NbCrSe<sub>4</sub>S [P2<sub>1</sub>/m, no. 11] by r2SCAN+rVV10 -> F<sub>vib</sub> including zero-point energy at 50 K 34 meV/atom, F<sub>vib</sub> including zero-point energy at 100 K 31 meV/atom, F<sub>vib</sub> including zero-point energy at 200 K 14 meV/atom, F<sub>vib</sub> including zero-point energy at 298 K -14 meV/atom, F<sub>vib</sub> including zero-point energy at 600 K -140 meV/atom, F<sub>vib</sub> including zero-point energy at 1000 K -368 meV/atom
LaKRb<sub>2</sub>Cl<sub>6</sub> [P2<sub>1</sub>/c, no. 14] by r2SCAN -> r2SCAN band gap without spin-orbit coupling 5.42 eV